compound & symmetry & functional & remark & C44 [GPa] & C55 [GPa] & C66 [GPa] & C15 [GPa] & C25 [GPa] & C35 [GPa] \\
\hline
Ta₄SrS₈ & C2/m & DFT (r2SCAN) & elastically unstable & -4.1 & 16.3 & 54.0 & -1.0 & -0.6 & -0.3 \\